Calculated properties

Formula, Symmetry, System, Theory, Remark, Result
MgAg3In, P21/c, -, r2SCAN, -, states at the Fermi level per eV per atom of its element (Ag 4d) 0.041; states at the Fermi level per eV per atom of its element (In 5s) 0.10; states at the Fermi level per eV per atom of its element (In 5p) 0.53
Co2 Mg1 O8 P2, "C2/c, #15", -, r2SCAN+U, -, field gradient Vzz (Mg) 0.95 ×10²¹ V/m²; field gradient's asymmetry (Mg) 0.35; quadrupole coupling size (Mg) 4.58 MHz; highest NQR line (Mg) 1.34 MHz
Ba2ZnBiSb, P21/m, -, r2SCAN+rVV10, -, energy above hull 39 meV/atom; cohesive energy 3.26 eV/atom; density 6.08 g/cm³; formation energy with spin-orbit coupling -0.963 eV/atom
FeZn3, P63/mmc, -, "a learned potential, harmonic, on a structure that the potential relaxed and DFT didn't", -, "lowest optical phonon at Γ (negative if imaginary) by a learned potential 103 cm⁻¹; highest phonon at Γ without the LO shift by a learned potential 241 cm⁻¹; lowest phonon among the waves that double the cell (negative if imaginary) by a learned potential 73 cm⁻¹; most imaginary phonon (negative, or 0 if there is none) by a learned potential 0 cm⁻¹; top of the phonon spectrum by a learned potential 242 cm⁻¹; mean phonon frequency by a learned potential 153 cm⁻¹"
Zr2Ni2InSb, I-42d, "(001) surface, ending in 2 Ni over Zr2InSb, from the bulk band edges", HSE06, -, surface electron affinity 3.79 eV
Mn4 Rh1 Ta1, "F-43m, #216", -, r2SCAN, -, calculated band gap 0.00 eV
magnesium diselenite(110) slab, "Pbcn, #60", "top layer O, then Mg", r2SCAN, -, outer atoms move out from slab middle (O) 0.20 Å
Au1 Pt5, "P4/mmm, #123", -, MACE-MPA-0 (machine-learned potential), -, lowest optical phonon at the zone centre (negative if imaginary) 43.01 cm⁻¹
BaNiGe, P213, -, r2SCAN, -, reflectance (450 nm) 45 %; reflectance (550 nm) 54 %; reflectance (633 nm) 55 %; reflectance (650 nm) 53 %
Ag1 Pd6 Sn1, "P4/mmm, #123", -, r2SCAN, -, colour CIELAB (L*) 82; colour CIELAB (a*) 0.00; colour CIELAB (b*) 4; colour CIELAB (C*) 4
Ti2S, Pnnm, -, PBEsol, -, electron phonon coupling lambda 0.35; three lowest branches share of lambda 7 %; superconducting temperature 0.14 K; superconducting temperature anisotropic 0.14 K; superconducting temperature by McMillan's formula 0.16 K; superconducting temperature by Allen and Dynes formula 0.16 K
ordered CuAlTe1.5Se0.5, "C2, #5", -, r2SCAN+rVV10, -, electron effective mass 0.20 electron masses
Al5O3N3, Pmm2, electrons, HSE06 with spin–orbit coupling, -, "highest power factor over relaxation time (with a coefficient of at least 100 microvolt per K, 300 K) 3.7 ×10¹⁰ W/(m K² s); highest power factor over relaxation time (with a coefficient of at least 100 microvolt per K, 600 K) 16 ×10¹⁰ W/(m K² s); highest power factor over relaxation time (with a coefficient of at least 100 microvolt per K, 900 K) 38 ×10¹⁰ W/(m K² s)"
Ba2Ag5Au3, Ibam, -, r2SCAN, -, mean Bader basin volume (Ba) 26.7 Å³; mean Bader basin volume (Ag) 21.9 Å³; mean Bader basin volume (Au) 27.3 Å³
Zn2PN3, Cmc21, -, r2SCAN, -, mean linear thermal expansion (1000 K) 7.3 ppm/K; mean linear thermal expansion (1300 K) 7.5 ppm/K
AsBr5Cl6, P-1, -, r2SCAN+rVV10, -, electron mass (at 18° from the normal to the ac plane) 1.0 m_e; electron mass (at 16° from c) 1.9 m_e; electron mass (at 17° from the normal to the bc plane) 3.4 m_e
VMo2Cr, F-43m, -, r2SCAN, -, volume 14.2 Å³ per atom
ZnSe(110) [F-43m] on a GaN(110) [F-43m] substrate, -, -, r2SCAN+rVV10, -, work of separation 0.762 J/m²; shortest distance across 1.98 Å; interface dipole 0.775 eV
a-Si36.36N18.18O45.45, -, "Si-site Mo (Mo_Si), mean over sites", HSE06, this method missed its lab check in oxides; a learned potential made the glass; HSE06 spreads holes too much in silica; only 3 of 6 sites gave a value; often inside a band, vertical level above valence band (charge +1 to +2) -1.11 eV; vertical level below conduction band (charge +1 to +2) 6.55 eV
As1 Ni1 Ti1, "Pnma, #62", -, r2SCAN, -, plasma frequency 2.13 eV; rms Fermi velocity 1.90 ×10⁵ m/s; resistivity times mean free path 21.7 ×10⁻¹⁶ Ω m²; lowest plasma frequency 1.78 eV; highest plasma frequency 2.46 eV; resistivity times mean free path along best axis 16.1 ×10⁻¹⁶ Ω m²
Cu2 Se2 Sn1 Te2 Zn1, "C2, #5", p-type conduction, HSE06 with spin–orbit coupling, -, Seebeck coefficient at 300 K (doping 1e+18 per cm³) 421 μV/K; Seebeck coefficient at 300 K (doping 1e+19 per cm³) 236 μV/K; Seebeck coefficient at 300 K (doping 1e+20 per cm³) 100 μV/K; Seebeck coefficient at 300 K (doping 1e+21 per cm³) 37 μV/K
monoclinic dysprosium oxide, -, hole self-trapping, r2SCAN, -, trapping energy 0.50 eV; level above valence band 1.83 eV; distortion energy 1.33 eV
As1 La2 Pd2 Si1, "P-6m2, #187", -, PET-OMAD-S (machine-learned potential), -, formation energy -1.11 eV per atom
Hf2RhPd, C2/m, -, r2SCAN, -, formation energy -0.81 eV per atom